First-principles data

compound; space group; case; method; remark; result
CrMoSe₄; #187; -; r²SCAN+rVV10; -; "averaged Cr self-IFC 206 N/m; averaged Mo self-IFC 349 N/m; averaged Se self-IFC 160 N/m"
Cu3In; I4/mmm; -; GGA-PBEsol; without LO-TO splitting; highest phonon wavenumber at q = 0 (without LO–TO splitting) 215 cm-1
CSe₂ (carbon diselenide); #136; -; LAK; -; effective mass of electrons 1.25 m_e
As₂Se₂S; #12; F-on-S substitution; HSE; -; "E(−/+) - E_VBM 0.77 eV; E_CBM - E(−/+) 0.34 eV"
Ca₂ZnO₃; #36; at 300 K; r²SCAN; -; "median vg of heat-carrying phonons along the κ_max direction 3.0 km/s; κ-weighted median phonon lifetime for transport along the most conductive direction 11 ps"
Y₄AsTe₃; #65; -; PET-OMAD-S (machine-learned potential); -; incompressibility 70 GPa
La₃Ni₄Ge₄; #71; -; r²SCAN; -; "highest phonon frequency ω_max 254 cm-1; mean vibrational frequency 138 cm-1; first-moment Debye temperature 264 K; widest gap in the phonon density of states 0 cm-1; zero-point energy 25.6 meV atom⁻¹; constant-volume specific heat capacity at 298 K 0.279 J/(g K)"
C9H9N; P21/c; -; r²SCAN+rVV10; -; average Bader charge of N -1.30 e
Co₂NiPt; #40; -; r²SCAN+DMFT at 600 K with a fixed double counting; -; proportion of states on the magnetic ions at the poorer edge of the DMFT band gap, defined as 0 if the gap is absent or set by a broad band 0.00 %
Nb₅Mo₄Zn; #123; -; r²SCAN; -; "average Bader volume of Nb 15.3 Å3; average Bader volume of Mo 18.4 Å3; average Bader volume of Zn 15.5 Å3"
Fe₃Co₄Pd₃; #156; -; r²SCAN; -; "unit cell dimension a 2.634 Å; unit-cell edge length c 21.03 Å; crystal density 9.492 g/cm3; mean nearest-neighbour distance 2.541 Å"
Sc₃Se₂P₂; #12; -; N12; -; density of states within about 0.2 eV of the Fermi energy 0.388 states/eV per atom